orthorhombic Cu2SiSe3 in Imm2, no. 44 by HSE06 -> unit cell volume (12 atoms) 252.5 Å³, volume per atom 21.04 Å³
Cs4SSe in R-3m by r2SCAN -> unit cell volume (hexagonal axes, 18 atoms) 860.6 Å³, volume per atom 47.81 Å³
monoclinic RuO4 in C2/c, no. 15 by r²SCAN+D3(BJ) -> unit cell volume (Z = 4) 291.0 Å³
rhombohedral CaBaF4 in R-3m, no. 166 by PBE -> unit cell volume (hexagonal axes) 624.5 Å³, number of formula units Z 6
orthorhombic Ga2Al2NbZr in Imm2, no. 44 by LDA -> unit cell volume 188.4 Å³, number of atoms in the cell 12
Ba2CuO2Cl in R-3m by PBE -> unit cell volume (hexagonal axes) 459.5 Å³, number of atoms in the cell 18
Ca3AlO4F in I4/mcm by PBEsol -> unit cell volume 432.3 Å³, number of formula units Z 4
tetragonal Ag5ScY4 in P4/mmm, no. 123 by r2SCAN -> unit cell volume (Z = 1) 229.9 Å³
cubic InNaCs2F6 in Fm-3m, no. 225 by HSE06 -> unit cell volume (40 atoms) 723.2 Å³, volume per atom 18.08 Å³
monoclinic BiBa6B3S12 in P21/c, no. 14 by revPBE (remark: it relaxed far from the starting structure) -> unit cell volume 2438 Å³, number of formula units Z 4
monoclinic Mo2WSSe5 in Cm, no. 8 by r²SCAN+rVV10 -> unit cell volume (Z = 2) 364.9 Å³, volume per atom 20.27 Å³
Na2BaMgV2O8 in P-3m1 by PBE0 -> unit cell volume (14 atoms) 189.4 Å³
cubic NiPtC6N6 in Fm-3m, no. 225 by r2SCAN -> unit cell volume 1126 Å³, number of formula units Z 4
KHS in P21/m by SevenNet-l3i5 (machine-learned potential) -> unit cell volume (6 atoms) 144.8 Å³
Au3Ag2In in P2/m by PET-OMAD-S (machine-learned potential) (remark: doubtful) -> unit cell volume (Z = 2) 210.3 Å³
tetragonal Co4CaAs3 in P4/mmm, no. 123 by r2SCAN -> unit cell volume 119.5 Å³, number of formula units Z 1
hexagonal Zr3C2N in P63/mcm, no. 193 by PBEsol -> unit cell volume 148.7 Å³, number of atoms in the cell 12
MnP-type WP by PET-OMAD-S (machine-learned potential) -> unit cell volume 114.4 Å³, number of formula units Z 4
LaIr2PtIn4 in P4/mmm by r2SCAN -> unit cell volume (Z = 1) 176.7 Å³
tetragonal Sr8P5I in I-4, no. 82 by r²SCAN+rVV10 -> unit cell volume 818.7 Å³, number of atoms in the cell 28, volume per atom 29.24 Å³
YGaN2 in R-3m by LDA -> unit cell volume (hexagonal axes) 138.3 Å³, number of formula units Z 3, volume per atom 11.52 Å³
Ni2B in I4/mcm by r2SCAN -> unit cell volume (Z = 4) 102.3 Å³
monoclinic GeO2 in C2/m, no. 12 by MACE-MPA-0 (machine-learned potential) -> unit cell volume 184.9 Å³, number of atoms in the cell 18
trigonal CrSCl in P-31m, no. 162 by r²SCAN+rVV10 -> unit cell volume 337.7 Å³, number of atoms in the cell 18